Simulation summary

Crystal  Space group  System  Functional  Remark  Result
SrZn2AsN  Cmcm  -  r2SCAN meta-GGA  -  gap slope with pressure -12.6 meV/GPa; calculated gap slope with log volume 0.97 eV; calculated least direct gap slope with log volume -3.73 eV; hydrostatic bulk modulus 77.2 GPa
TaPd4Zn5  P4/mmm  -  r2SCAN meta-GGA  -  states at the Fermi level per eV per atom of its element (Ta 5d) 0.87; states at the Fermi level per eV per atom of its element (Pd 4d) 0.14; states at the Fermi level per eV per atom of its element (Zn 3d) 0.009
SrPdBi  I4_1md  -  r2SCAN+rVV10  -  calculated band gap with spin-orbit coupling 0.00 eV
LuAg2  I4/mmm  -  PET-OMat (a learned potential that was trained on PBE), at its own relaxed structure and not DFT's  -  formation energy -0.35 eV per atom
Y2TeS  R3m  -  BLYP  doubtful: it includes the strain energy of another functional's geometry  formation energy -1.67 eV per atom
Ge  -  sulfur–fluorine defect pair (S_Ge–F_i)  r2SCAN meta-GGA  -  binding energy (positive if they attract) (S_Ge(+2) + F_i(-1) → S_Ge–F_i(+1)) 1.13 eV; binding energy (positive if they attract) (S_Ge(0) + F_i(-1) → S_Ge–F_i(-1)) 0.36 eV
Na2SrV4O12  P4/nbm  temperature: 300 K  r2SCAN meta-GGA  -  lattice thermal conductivity 1.7 W/(m K); isotopically pure lattice thermal conductivity 1.7 W/(m K); lattice thermal conductivity in 100 nm grains 1.5 W/(m K); lattice thermal diffusivity 0.79 mm²/s; isochoric heat capacity 2.12 MJ/(m³ K)
amorphous Al0.7Be0.3O1.35 on 4H-SiC  -  -  dielectric-dependent PBE0  a learned potential made the glass  calculated insulator gap 7.468 eV